HoCuGe (space group #194)
functional: r2SCAN + SOC
remark: The undoped crystal's own electrons and holes change the coefficient by 10 μV/K or more up to 10²¹ per cm³ at 300 K, up to 10²¹ at 600 K and up to 10²¹ at 900 K, and the second set's often at heavier doping and lower temperature too. Those values, of which some even have their sign reversed, hang on the overlap, and on giving electrons and holes the same relaxation time. r2SCAN can close a real gap. In the DFT code and without spin-orbit coupling, HSE06 gives these bands no gap
σ/τ (undoped, 300 K): 160 ×10¹⁸ per Ω m s
σ/τ (undoped, 600 K): 160 ×10¹⁸ per Ω m s
σ/τ (undoped, 900 K): 160 ×10¹⁸ per Ω m s